DFT results

## LiHf$_4$TiCo$_5$Sb$_4$Te$_2$ (P3m1, no. 156), temperature: 300
Boltzmann equation in the hybrid HSE06 results
mode-averaged phonon linewidth normalized by frequency at 300 K with the HSE06 hybrid functional: 1.2 %
proportion of lattice thermal conductivity due to interband phonon tunnelling at 300 K (Boltzmann transport, HSE06): 5.45 %